First-principles data

According to HISS, the magnesium mercury sulfide MgHgS₂ in No. 156 has a cell volume (12 atoms) of 287.8 Å³.
At the DFT (PBEsol) level, PtCu3 in R-3m shows a cell volume (hexagonal axes) of 150.3 Å³ and a number of formula units Z of 3.
According to WC, GaAl₃N₂P₂ in No. 156 has a cell volume (8 atoms) of 123.1 Å³ and a volume per atom of 15.39 Å³.
According to r2SCAN+rVV10, PdGeTe₄ in No. 10 has a cell volume of 153.2 Å³ and a number of atoms in the cell of 6.
At the DFT (r2SCAN) level, GaAlN2 in Cm shows a cell volume of 174.2 Å³ and a number of formula units Z of 4.
According to MACE-MPA-0 (machine-learned potential), the Fe-Pt-Pd compound FePt₆Pd in No. 123 has a cell volume (Z = 1) of 121.8 Å³ and a volume per atom of 15.22 Å³.
At the DFT (r2SCAN) level, the aluminum hafnium oxide Al₂HfO₅ in No. 63 shows a cell volume of 353.3 Å³ and a number of atoms in the cell of 32.
According to r2SCAN+rVV10, Sc₄GeTe₃ in No. 65 has a cell volume of 386.9 Å³ and a number of formula units Z of 2.